{"compound": "Hf8Fe3Ni", "space_group": "P422", "method": "PET-OMat-S (machine-learned potential)", "lowest optical phonon at the zone centre (negative if imaginary) [cm⁻¹]": 60.51}